{"compound": "tetragonal CdHgMg2S4", "space_group": "I-42m, #121", "method": "r2SCAN", "bulk over shear modulus": 3.27, "longitudinal sound speed [km/s]": 4.45, "transverse sound speed [km/s]": 2.08, "mean sound speed [km/s]": 2.34, "Debye temperature [K]": 241, "minimum lattice thermal conductivity [W/(m K)]": 0.57}
{"compound": "LaTeF", "space_group": "P-6m2", "method": "r2SCAN", "largest Pockels coefficient [pm/V]": 7.79, "largest n3r [pm/V]": 139, "largest n3r over the permittivity along the field [pm/V]": 8.58}
{"compound": "chalcopyrite TlCuTe2", "system": "in the CuInTe2 lattice", "method": "PBEsol", "density of states within about 0.2 eV of the Fermi level [states/eV per atom]": 0.106}
{"compound": "a-SrO/ML WS2 stack", "method": "dielectric-dependent PBE0", "remark": "a learned potential made the glass; this method failed its lab check", "theoretical insulator gap [eV]": 4.125}
{"compound": "rhombohedral WLi3O3F3", "space_group": "R3, #146", "method": "r2SCAN", "hole mass (harmonic mean over directions) [m_e]": 3.519, "highest zone-centre vibration of the computed cell [cm⁻¹]": 949.0}
{"compound": "tetragonal ZnCuPd2", "space_group": "P4/mmm, #123", "method": "r2SCAN", "mean interband ε2 from 800 to 2500 nm": 31}
{"compound": "CsRb2NaF4", "space_group": "Imm2", "method": "SG4", "mean electronic relative permittivity": 2.146, "long-wavelength refractive index (mean over directions)": 1.465}
{"compound": "Cr2AlC(10-10) deposited on PtCoO2(01-12)", "method": "r²SCAN+rVV10", "work of separation [J/m²]": 2.55, "shortest distance across [Å]": 1.91, "contact potential [eV]": -0.64}
{"compound": "tetragonal MoHf4N4", "space_group": "I4/m, #87", "system": "in the Hf4ZrN4 lattice", "method": "PBEsol", "density of states within about 0.2 eV of the Fermi level [states/eV per atom]": 0.295, "shear modulus (Hill average) [GPa]": 130.8, "Young's modulus (Hill average) [GPa]": 322.8, "elastic constant C11 [GPa]": 349.0, "elastic constant C12 [GPa]": 129.9, "elastic constant C13 [GPa]": 86.39}
{"compound": "monoclinic Al2CuY8", "space_group": "C2/m, #12", "method": "r2SCAN", "Curie Weiss temperature [K]": 38}
{"compound": "Al/AlN(10-10) Schottky contact", "method": "r2SCAN", "interface energy [J/m²]": 1.74}
{"compound": "orthorhombic ZnTmCsTe3", "space_group": "Cmcm, #63", "system": "Va_Te center, site (0, 0.38, 0.55), multiplicity 8, Wyckoff letter f", "method": "r²SCAN+rVV10 with HSE06 band edges", "remark": "further charges may be stable", "zero phonon line (electron capture at charge +2) [eV]": 1.38, "classical barrier to nonradiative capture (electron capture at charge +2) [eV]": 0.07}
{"compound": "trigonal TiYSbO6", "space_group": "P312, #149", "method": "r²SCAN + SOC", "valence spin splitting [meV]": 2, "conduction spin splitting [meV]": 0.00}
{"compound": "monoclinic VFeCl6", "space_group": "C2/c, #15", "method": "r²SCAN+U+rVV10", "nearest neighbours (V–Cl) [Å]": 2.37, "nearest neighbours (Fe–Cl) [Å]": 2.38}
{"compound": "Sc6Ru2Bi", "space_group": "Immm", "method": "r2SCAN", "theoretical band gap with spin-orbit coupling [eV]": 0.00}
{"compound": "tetragonal Al5Ni2Zr", "space_group": "I4/mmm, #139", "method": "r²SCAN+rVV10", "volume [Å³ per atom]": 14}
{"compound": "orthorhombic Pt2MoGe3", "space_group": "Pmc2_1, #26", "method": "r2SCAN", "plasma frequency [eV]": 3.40, "rms Fermi velocity [×10⁵ m/s]": 5.77, "resistivity times mean free path [×10⁻¹⁶ Ω m²]": 25.7, "lowest plasma frequency [eV]": 2.46, "highest plasma frequency [eV]": 3.96, "resistivity times mean free path along best axis [×10⁻¹⁶ Ω m²]": 20.7}
{"compound": "tetragonal GaIn2Sc", "space_group": "P4/mmm, #123", "method": "r2SCAN", "formation energy [eV per atom]": -0.4}
{"compound": "monoclinic TiUBa2S6", "space_group": "C2/m, #12", "method": "r²SCAN+rVV10", "sizes of spin moments (with spin-orbit coupling, U) [μB]": 1.31, "sizes of spin moments (with spin-orbit coupling, Ti) [μB]": 0.48, "net spin moment (with spin-orbit coupling) [μB per formula unit]": 1.91}
{"compound": "orthorhombic HgPb2F6", "space_group": "Immm, #71", "method": "r2SCAN", "nearest neighbours (Hg–F) [Å]": 2.39, "nearest neighbours (Pb–F) [Å]": 2.49}
{"compound": "full-Heusler AuBa2Sb", "system": "(001) in-plane biaxial strain of +4.5%", "method": "PET-OMat-S+D3(BJ) (machine-learned potential)", "volume [Å³ per atom]": 37}
{"compound": "monoclinic Zn4Au3Ag2", "space_group": "C2/m, #12", "method": "r2SCAN", "mean Bader charge (Ag) [e]": -0.03, "mean Bader charge (Au) [e]": -0.65, "mean Bader charge (Zn) [e]": 0.50}
{"compound": "trigonal PtFrTeO6", "space_group": "P312, #149", "method": "r2SCAN", "nearest neighbours (Te–O) [Å]": 1.95, "nearest neighbours (Pt–O) [Å]": 1.98, "nearest neighbours (Fr–O) [Å]": 3.12}
{"compound": "rhombohedral In4NAs3", "space_group": "R3m, #160", "method": "r2SCAN", "lowest optical phonon at the zone centre (negative if imaginary) [cm⁻¹]": 34.51}
{"compound": "YMoO3", "space_group": "Pnma", "method": "r2SCAN", "shear modulus [GPa]": 72, "Young's modulus [GPa]": 191}
{"compound": "monoclinic AuFrBr4", "space_group": "P2_1/c, #14", "method": "r²SCAN+rVV10", "electrons per atom (filled shells, Au 5d)": 9.2, "band centre from the valence band top (filled shells, Au 5d) [eV]": -3.70, "electrons per atom (filled shells, Br 4p)": 5.4, "band centre from the valence band top (filled shells, Br 4p) [eV]": -1.33}
{"compound": "monoclinic MnNiTlSe3", "space_group": "P2_1/m, #11", "method": "r2SCAN", "field gradient Vzz (Mn) [×10²¹ V/m²]": 0.61, "field gradient's asymmetry (Mn)": 0.52, "quadrupole coupling size (Mn) [MHz]": 4.89, "highest NQR line (Mn) [MHz]": 1.40}
{"compound": "trigonal MoZrTeSeS2", "space_group": "P-3m1, #164", "method": "rev-vdW-DF2", "volume [Å³ per atom]": 23}
{"compound": "monoclinic InAu5", "space_group": "P2/m, #10", "system": "Va_Au[0] center (site 2 of 3), 36-atom host supercell, Au-rich regime", "method": "LDA", "remark": "doubtful: it includes the strain energy of another functional's geometry", "formation energy [eV]": 1.1}
{"compound": "orthorhombic CuHoS2", "space_group": "Pnma, #62", "system": "300 K", "method": "r2SCAN", "frequency below which heat is carried (50%) [cm-1]": 37, "frequency below which heat is carried (90%) [cm-1]": 84}
{"compound": "monoclinic ScTl2P2S7", "space_group": "C2, #5", "method": "r²SCAN+rVV10", "mean Bader charge (Tl) [e]": 0.69, "mean Bader charge (Sc) [e]": 1.88, "mean Bader charge (P) [e]": 1.53, "mean Bader charge (S) [e]": -0.90}
{"compound": "Sc2MgIr4Al", "space_group": "P4/mmm", "method": "r2SCAN", "reflectance (450 nm) [%]": 41, "reflectance (550 nm) [%]": 59, "reflectance (633 nm) [%]": 62, "reflectance (650 nm) [%]": 62}